Calculated properties

tetragonal Ga<sub>2</sub>HfSc<sub>2</sub> (P4/mbm, tetragonal); r2SCAN; energy above the ground-state hull: 100 meV atom⁻¹; E<sub>coh</sub>: 4.53 eV/atom; D(E<sub>F</sub>): 0.85 per eV per atom; unrenormalised electronic heat capacity coefficient: 10.00 mJ/(mol K²); density: 6.81 g/cc; heat of formation with spin-orbit effects included: -0.507 eV/atom